{"formula": "Ba2Sc2B4O11", "sg": "P-1, no. 2", "xc": "PBE0", "unit cell volume (Z = 1) [Å³]": 236.5}
{"formula": "WTiO5", "sg": "Amm2, no. 38", "xc": "LDA", "unit cell volume [Å³]": 177.6, "number of formula units Z": 2}
{"formula": "GaCoIrSc", "sg": "F-43m, no. 216", "xc": "WC", "unit cell volume (Z = 4) [Å³]": 224.6}
{"formula": "CuAsO3", "sg": "Pnna", "xc": "r²SCAN", "unit cell volume [Å³]": 354.0, "number of atoms in the cell": 20}
{"formula": "Li2GeO3", "sg": "C2, no. 5", "xc": "r²SCAN", "unit cell volume [Å³]": 250.1, "number of formula units Z": 4}
{"formula": "Ga2SrBaSe5", "sg": "Pbca, no. 61", "xc": "r²SCAN", "unit cell volume [Å³]": 2021, "number of formula units Z": 8}
{"formula": "YScO3", "sg": "Ibca", "xc": "r²SCAN", "unit cell volume (80 atoms) [Å³]": 1071, "volume per atom [Å³]": 13.39}
{"formula": "HfSSe", "sg": "C2/m, no. 12", "xc": "PBE+D3(BJ)", "unit cell volume [Å³]": 276.3, "number of formula units Z": 4, "volume per atom [Å³]": 23.03}